Task: estimate the r2SCAN meta-GGA result for monoclinic KAu(SeO₄)₂ in C2/m.
Answer: mean Bader basin volume (K) 20.6 Å³, mean Bader basin volume (Au) 17.7 Å³, mean Bader basin volume (Se) 8.2 Å³ and mean Bader basin volume (O) 15.6 Å³